Calculated properties

- Bi6SiTe10 (R-3m): r2SCAN+rVV10 unit-cell volume (hexagonal axes, 51 atoms) 1718 Å³